Calculated properties

Crystal; Method; Remark; Allen-Feldman thermal conductivity at 300 K [W/m·K]; Coefficient of thermal diffusivity at 300 K [mm²/s]
amorphous Zn55Sn45 oxide; r2SCAN+rVV10; "a learned potential made the glass; this method failed its lab check; its conductivities tend to be low"; 0.817; 0.310
SiMgTiOx glass (Si:Mg:Ti = 54:26:20); r2SCAN+rVV10; "a learned potential made the glass; this method failed its lab check; its conductivities tend to be low"; 1.01; 0.474
amorphous Si57B43 at 2.171 g/cm³; r2SCAN+rVV10; "a learned potential made the glass; this method failed its lab check; its conductivities tend to be low"; 0.717; 0.386
SiLaMgOx glass (Si:La:Mg = 55:36:9); r2SCAN+rVV10; "a learned potential made the glass; this method failed its lab check; its conductivities tend to be low"; 0.648; 0.321
Si0.811B0.189:H glass (5 at.% H, 2.435 g/cc); r2SCAN+rVV10; "a learned potential made the glass; this method failed its lab check; its conductivities tend to be low"; 0.732; 0.383
LaSiAlOx glass (La:Si:Al = 59:30:11); r2SCAN+rVV10; "a learned potential made the glass; this method failed its lab check; its conductivities tend to be low"; 0.642; 0.314
amorphous Hf78Si22 oxide; r2SCAN+rVV10; "a learned potential made the glass; this method failed its lab check; its conductivities tend to be low"; 0.704; 0.301
HfTiWOx glass (Hf:Ti:W = 50:33:17); r2SCAN+rVV10; "a learned potential made the glass; this method failed its lab check; its conductivities tend to be low"; 0.736; 0.308